First-principles data

Compound, Space group, Method, Result
Ga6Rh5Zn, "Immm, No. 71", DFT (r2SCAN), reflectance dip wavelength 580 nm; reflectivity at the dip 45 %
CClF3, "Cmc21, No. 36", r2SCAN+rVV10, hull distance 19 meV per atom; crystal binding energy relative to isolated atoms 3.92 eV/atom; density ρ 2.28 g/cm^3